DFT results

Compound; Symmetry; Theory; Result
PtGeSe; Pmn21; r²SCAN+rVV10; "volume of the conventional unit cell (6 atoms) 113.6 Å³; volume per atom 18.93 Å³"
delafossite CuGaO2; -; DFT (r2SCAN); volume of the conventional unit cell (hexagonal axes, Z = 3) 130.7 Å³
Sc2Pd2Ga; Immm; DFT-PBEsol; "volume of the conventional unit cell 177.0 Å³; number of formula units Z 2; volume per atom 17.70 Å³"
stannite Cu2ZnGeS4; I-42m; PBEsol+D3(BJ)+U; volume of the conventional unit cell (Z = 2) 278.4 Å³